DFT results

formula, space group, case, method, remark, result
SrRhB, P4/nmm, -, r2SCAN+rVV10, -, monolayer strain on release from the crystal -0.5 %; interlayer spacing in the crystal 8.78 angstrom; minimum interlayer atom–atom distance 4.59 angstrom
Os2OBr8, C2/m, -, r2SCAN+rVV10, -, minimum osmium–oxygen bond distance d_min 1.82 angstrom; minimum osmium–bromine bond distance d_min 2.41 angstrom
Y2ZnSe (yttrium zinc selenide), Cmcm, -, r²SCAN, -, energy width ΔE of the hyperbolic window 0.00 eV; average interband dielectric loss factor ε″ over the 800–2500 nm band 31
intermetallic La2PdZn5, Cmcm, -, r²SCAN, -, shear modulus G 22.4 GPa; modulus of elasticity in tension 61.1 GPa; Poisson's ratio 0.36; ρ 7.25 g/cm3; hydrostatic bulk modulus 73.9 GPa; elastic anisotropy index Aᵁ 1.9
wurtzite BeO, P6_3mc, vacancy-Li pair (Va_Be–Li_Be), HSE, Li_Be–v_Be can rearrange into a lower defect, total magnetic moment in charge state 0 3 Bohr magnetons; total magnetic moment in charge state -1 2 Bohr magnetons; total magnetic moment in charge state -2 1 Bohr magnetons; total magnetic moment in charge state -3 0 Bohr magnetons
intermetallic VNiRuIr, Pmmm, -, r²SCAN, -, average volume per atom 12.7 Å³/atom
RbLiGeF6, P312, +1% biaxial strain in the (11-20) plane, r²SCAN, -, absorption edge at α = 10 μm⁻¹ 8.004 eV; optical reflectance for 589 nm light 2.540 %; n(589 nm) 1.379; imaginary part of the refractive index at 589 nm 0.000; n(193 nm) 1.470; imaginary part of the refractive index at 193 nm 0.000
Zr3Sn2Se8, C2/m, -, r2SCAN+rVV10, -, computed band-gap energy 0.59 eV